Ca5Si2N6 (space group C2/m), N-site vacancy, Wyckoff 4i, at 0.36 0 0.07 in direct coordinates
functional: HSE06
remark: further charges may be stable
(3+/2+) level relative to the valence band maximum: 0.56 eV
(3+/2+) level's depth below the conduction band minimum: 3.16 eV
(2+/+) level relative to the valence band maximum: 0.83 eV
(2+/+) level's depth below the conduction band minimum: 2.89 eV
(+/-) level relative to the valence band maximum: 2.51 eV
(+/-) level's depth below the conduction band minimum: 1.21 eV

CoNiCuSe4 (space group Imma)
functional: r2SCAN
main component V_zz of the EFG tensor at Cu: 0.54 ×10²¹ V/m²
Cu quadrupolar asymmetry parameter η_Q: 0.63
Cu NQCC (absolute value): 2.89 MHz
highest nuclear quadrupole resonance frequency of copper: 1.54 MHz
main component V_zz of the EFG tensor at Ni: -2.15 ×10²¹ V/m²
Ni quadrupolar asymmetry parameter η_Q: 0.22

AlBiBa2O6 (space group Fm-3m)
functional: r²SCAN+SOC
spin splitting of the valence band: 0.00 meV
spin-splitting coefficient α_VB: 0.00 eV Å
energy separation of the spin-split conduction bands: 0.00 meV
spin-splitting coefficient α for conduction electrons: 0.00 eV Å

CuTi3 (space group P4/mmm)
functional: HSE06
frequency of the lowest Γ-point optical mode (negative values denote imaginary frequencies): 146.4 cm^-1